First-principles data

Task: estimate the DFT (r2SCAN) result for CrNi12Ge3 (space group P4/mmm).
Answer: cell volume (16 atoms) 175.8 Å³ and volume per atom 10.99 Å³

Task: estimate the r2SCAN+rVV10 result for monoclinic AlGe5Bi2 (space group Cm).
Answer: cell volume 4077 Å³ and number of atoms in the cell 160

Q: What does DFT (r2SCAN) give for Ru2B (space group P63/mmc)?
A: The cell volume (6 atoms) is 67.68 Å³.

Task: estimate the r2SCAN+rVV10 result for monoclinic RbTlInCl3 (space group C2/m).
Answer: cell volume (Z = 4) 760.3 Å³

Q: What does DFT (r2SCAN) give for trigonal Cr2Ru (space group P-3m1) (remark: doubtful)?
A: The cell volume (6 atoms) is 79.30 Å³.

Q: What does vdW-DF-cx give for tetragonal Cu2ZnI4 (space group I-42m)?
A: The cell volume (Z = 2) is 437.7 Å³ and the volume per atom is 31.27 Å³.

Q: What does vdW-DF3-opt2 give for Os (space group P63/mmc)?
A: The cell volume (2 atoms) is 28.22 Å³.

Task: estimate the r2SCAN+D4 result for rhombohedral Y4ZrN3Cl4 (space group R-3m).
Answer: cell volume (hexagonal axes, 36 atoms) 679.3 Å³ and volume per atom 18.87 Å³

Task: estimate the hybrid DFT (HSE06) result for tetragonal TaPO5 (space group P4/nmm).
Answer: cell volume 167.0 Å³ and number of formula units Z 2

Task: estimate the AM05 result for CsRbCdZnF6 (space group F-43m).
Answer: cell volume 646.8 Å³, number of formula units Z 4 and volume per atom 16.17 Å³

Task: estimate the DFT (PBEsol) result for rhombohedral Zr5SiN8 (space group R-3m).
Answer: cell volume (hexagonal axes, 42 atoms) 527.4 Å³

Q: What does PET-OMAD-S+D3(BJ) (machine-learned potential) give for InGaAl2P4 (space group I-42m)?
A: The cell volume is 334.5 Å³ and the number of atoms in the cell is 16.

Task: estimate the rigid-ion Morse (force field) result for SrSc2ZrO6 (space group I-42m).
Answer: cell volume 253.7 Å³ and number of atoms in the cell 20

Task: estimate the PET-OMAD-S (machine-learned potential) result for YCu4Zn2 (space group I4/mmm).
Answer: cell volume 198.2 Å³ and number of formula units Z 2

Task: estimate the DFT (PBE) result for CoIr2Si6 (space group P-3m1).
Answer: cell volume (Z = 1) 132.2 Å³

Task: estimate the DFT (r2SCAN) result for orthorhombic Cs4Zn3F10 (space group Cmce).
Answer: cell volume (68 atoms) 1242 Å³

Q: What does DFT (PBEsol) give for tetragonal MgScPt (space group I4mm)?
A: The cell volume is 109.7 Å³ and the number of atoms in the cell is 6.

Task: estimate the BLYP result for cubic TaPdCu4 (space group F-43m).
Answer: cell volume (Z = 4) 330.2 Å³ and volume per atom 13.76 Å³

Task: estimate the DFT (PBE) result for rhombohedral CaTmCo7 (space group R-3m).
Answer: cell volume (hexagonal axes) 770.6 Å³ and number of atoms in the cell 54

Q: What does DFT (r2SCAN) give for trigonal CaMg2(PO4)2 (space group P-3)?
A: The cell volume is 174.1 Å³, the number of formula units Z is 1 and the volume per atom is 13.39 Å³.

Task: estimate the DFT (PBEsol) result for δ-TaN.
Answer: cell volume 83.71 Å³ and number of formula units Z 4

Q: What does DFT (r2SCAN) give for tetragonal CaIr2Ge2 (space group I4/mmm)?
A: The cell volume is 179.2 Å³, the number of atoms in the cell is 10 and the volume per atom is 17.92 Å³.

Task: estimate the DFT (r2SCAN) result for ThAsN (space group P21/m).
Answer: cell volume (Z = 2) 125.3 Å³

Task: estimate the DFT (r2SCAN) result for trigonal Li9Ir5Ga4 (space group P-3m1).
Answer: cell volume (Z = 1) 234.9 Å³ and volume per atom 13.05 Å³